Computed values

| Formula | Symmetry | Theory | Result |
|---|---|---|---|
| Pb5Ge3O8 | I4mm | r²SCAN | cell volume V (32 atoms) 568.6 Å³ |
| HgZnSe2 | R3m | r²SCAN | unit-cell volume (hexagonal axes) 623.9 Å³; number of atoms in the cell 24 |
| BaAs | Pnma | GGA-PBE | unit cell volume (Z = 4) 271.2 Å³ |
| Bi8Ge6O23(O2) | P1 | HSE | unit cell volume (Z = 1) 611.5 Å³; volume per atom 15.68 Å³ |